Formula  Symmetry  Theory  Remark  Net magnetic moment [μB per formula unit]
orthorhombic HgZnAs₄  F222  r2SCAN+rVV10  -  0.00
Fe2Co3Pt3  P-4m2  r2SCAN meta-GGA  another spin order may be lower  12.98
rhombohedral MgNi₃Ge₂O₈  R3̄m  r2SCAN+U  -  0.00
tetragonal ScHg₂Sn  I4/mmm  r2SCAN+rVV10  -  0.00
trigonal PbAl₂Si₂O₈  P3̄  r2SCAN meta-GGA  -  0.00
monoclinic Cu₂UO₂(PO₄)₂  C2/m  r2SCAN meta-GGA  -  0.00
K3Cu8S6  C2/m  r2SCAN meta-GGA  -  0.00
triclinic Tl₂Te₃O₇  P1̄  r2SCAN meta-GGA  -  0.00
monoclinic Zr₂V₂C₃  C2/m  r2SCAN meta-GGA  -  0.00
CaO2  C2/c  r2SCAN+rVV10  -  0.00
cubic MnSnNi₆  Fm3̄m  OFR2  another spin order may be lower  5.42
rock-salt ScS  Fm-3m  DFT (PBEsol)  -  0.00
triclinic Sc₂NbO₅  P1̄  r2SCAN meta-GGA  -  0.00
Mn3Rh2O8  Cmce  PBE+U  another spin order may be lower  11.00
monoclinic Rb₃AmO₄  P2/c  r2SCAN meta-GGA  -  4.0
tetragonal BaLaMnO₄  I4mm  DFT (PBEsol)  -  3.87
monoclinic NaB₃O₅  P2₁  DFT (PBE)  -  0.00
orthorhombic NaCuHf₂Se₅  Cmcm  r2SCAN+rVV10  -  0.00
monoclinic Cr₃O₅  C2/c  DFT (PBE)  -  0.00
orthorhombic Zr₃Co₄Ge₄  Immm  r2SCAN meta-GGA  -  0.00
LaOs3O9  P-3c1  HSE06 hybrid DFT  -  0.00
monoclinic LiSrCaMg₂AlN₄  P2₁/m  r2SCAN meta-GGA  -  0.00
hexagonal Ni₃Cu  P6̄m2  BLYP  other calculations of this phase find no net moment  1.57
monoclinic K₁₇CuC₁₈O₁₈N₁₈  C2  r2SCAN meta-GGA  -  0.00
MgUF6  Fm-3m  r2SCAN+U  -  2.0
cubic Cu₃Sb  I4̄3d  r2SCAN meta-GGA  -  0.00
orthorhombic Hf₂ZrSb  Cmcm  r2SCAN meta-GGA  -  0.00
tetragonal Fe₃Co₂Ni₃  P4mm  DFT (PBEsol)  another spin order may be lower  12.35
InClF2  P42/mnm  r2SCAN+rVV10  -  0.00
BiMnO3  Cc  r2SCAN+U  -  4.0
tetragonal Cr₃N₂  I4/mmm  r2SCAN meta-GGA  -  2.04
cubic GdHgIn₆  Fm3̄m  r2SCAN meta-GGA  -  0.00